| Compound | Symmetry | Case | Functional | Result |
|---|---|---|---|---|
| lutetium zinc titanium oxide (Lu$_2$ZnTiO$_6$) | #148 | - | HSE06 | bulk modulus 135 GPa |
| scandium cobalt boride (Sc$_2$Co$_{21}$B$_6$) | #225 | - | r2SCAN | magnetisation 1.16 T; spin polarisation at Fermi level -57 % |
| KMgBO3 | C2/c | - | PBEsol | bulk modulus 73 GPa |
| strontium calcium platinum oxide (Sr$_7$CaPt$_2$O$_{12}$) | #155 | at 600 K | r2SCAN | lattice thermal conductivity within one 100 nm grain (a) 1.7 W/(m K); lattice thermal conductivity within one 100 nm grain (b) 1.7 W/(m K); lattice thermal conductivity within one 100 nm grain (c) 2.1 W/(m K) |